First-principles data

According to r2SCAN+rVV10 with HSE06 band edges, Fd-3m LaNi2(111) on P63/mmc GaSe(0001) (remark: this method failed a lab check: a barrier's change between two metals on one substrate) has an n-type Schottky barrier of 1.20 eV and a p-type Schottky barrier of 0.60 eV.